Computed values

| formula | space group | functional | result |
|---|---|---|---|
| C20H24F6N6O2Si | P-1 | DFT-HSE06 | computed band gap 3.65 eV |
| MgGa4Al | P-6m2 | DFT-r2SCAN | modulus of the aluminum nuclear quadrupole coupling e²Qq/h 2.64 MHz; highest NQR transition frequency for Al 0.792 MHz |
| RaMnF4 | Cmc21 | r2SCAN+U | convex hull distance ΔE_hull 0.0 meV/atom; density ρ 5.96 g/cm³; energy of formation including the spin-orbit interaction -3.536 eV per atom |
| NiVTe | P-3m1 | r2SCAN+rVV10 | real part of the relative permittivity at 633 nm 11; Im(ε) at 633 nm 18 |
| Y2Au2In | P4/mbm | DFT-r2SCAN | highest phonon energy ħω_max 22 meV |
| La2ScAl | P21/m | DFT-r2SCAN | ratio of absorption cross-section to particle volume for a small sphere suspended in water at wavelengths of 400 to 700 nm 15 μm²/μm³; ratio of absorption cross-section to particle volume for a small sphere suspended in water at wavelengths of 700 to 1350 nm 4.5 μm²/μm³ |
| F-43m NbFeSb(110) on P42/mnm TiO2(110) | - | r2SCAN+rVV10 | work of separation 1.21 J m⁻²; shortest distance across the interface 1.92 Å; interface dipole -0.984 eV |
| Ac2MgCd3Al4 | P-4m2 | DFT-PBEsol | shear modulus 42 GPa; modulus of elasticity 104 GPa |
| Ba2Ir2Ga2B | C2/m | DFT-r2SCAN | computed band gap 0.00 eV |
| Mg3B7O13S | I-4c2 | DFT-r2SCAN | S-site V_zz 29.4 ×10²¹ V/m²; asymmetry parameter of the electric field gradient at S 0.12; modulus of the sulfur nuclear quadrupole coupling e²Qq/h 49.4 MHz; highest NQR transition frequency for S 24.7 MHz |
| TlMnF4 | C2/c | DFT-HSE06 | computed band gap 3.57 eV |
| Cs2SiF6 | Fm-3m | DFT-r2SCAN | shear modulus 7.2 GPa; modulus of elasticity 19.2 GPa; ν 0.34; density ρ 3.86 g/cm³; bulk modulus of elasticity 19.9 GPa; universal anisotropy 0.00 |